Task: estimate the r²SCAN result for CaFe6P4 (Amm2).
Answer: mass density 5.98 g/cm^3, formation energy ΔEcp relative to the most competing phases 79 meV/atom, cohesive energy Ec 4.41 eV/atom and DOS at the Fermi level 0.50 per eV per atom

Task: estimate the r²SCAN result for Ar3Rb2K4Te3 (I4/mmm).
Answer: mass density 3.04 g/cm^3, formation energy ΔEcp relative to the most competing phases 33 meV/atom and cohesive energy Ec 1.88 eV/atom

Q: What does r²SCAN give for Ta2SbS4 (R3m)?
A: The mass density is 7.08 g/cm^3, the formation energy ΔEcp relative to the most competing phases is 31 meV/atom, the cohesive energy Ec is 5.32 eV/atom and the DOS at the Fermi level is 0.49 per eV per atom.

Q: What does r2SCAN+rVV10 give for 1T-tantalum(IV) telluride (P-3m1)?
A: The mass density is 8.83 g/cm^3, the cohesive energy Ec is 4.84 eV/atom and the DOS at the Fermi level is 0.588 per eV per atom.
In the lab, TaTe2 (phase not stated) shows a density of 9.4 g/cm³ (monoclinic).

Task: estimate the r²SCAN result for 2H-LiTaSe2 (P63/mmc).
Answer: mass density 7.97 g/cm^3 and cohesive energy Ec 4.80 eV/atom

Q: What does r2SCAN+rVV10 give for ZrTi2S6 (P21/m)?
A: The mass density is 3.42 g/cm^3, the formation energy ΔEcp relative to the most competing phases is 15 meV/atom and the cohesive energy Ec is 5.40 eV/atom.

Task: estimate the GGA-PBE result for LaAuAl (I41md).
Answer: mass density 7.96 g/cm^3, formation energy ΔEcp relative to the most competing phases 37 meV/atom, cohesive energy Ec 4.28 eV/atom and DOS at the Fermi level 1.12 per eV per atom

Task: estimate the r2SCAN+U result for MgCrF6 (R-3).
Answer: mass density 3.29 g/cm^3 and formation energy ΔEcp relative to the most competing phases -42 meV/atom

Task: estimate the r²SCAN result for RbCuC2 (P42/mmc).
Answer: mass density 2.88 g/cm^3, formation energy ΔEcp relative to the most competing phases 264 meV/atom and cohesive energy Ec 4.74 eV/atom

Task: estimate the r²SCAN result for Ba2Mn2BiAs3 (Imm2).
Answer: mass density 6.21 g/cm^3, formation energy ΔEcp relative to the most competing phases 25 meV/atom and cohesive energy Ec 3.61 eV/atom

Task: estimate the optB86b-vdW result for tetragonal yttrium oxide fluoride.
Answer: mass density 5.13 g/cm^3 and formation energy ΔEcp relative to the most competing phases 14 meV/atom
In experiments on YOF (phase not stated), the density is 5.18 g/cm³.

Task: estimate the r²SCAN result for Ti2ReTc (Fm-3m).
Answer: mass density 10.61 g/cm^3, cohesive energy Ec 6.27 eV/atom and DOS at the Fermi level 0.71 per eV per atom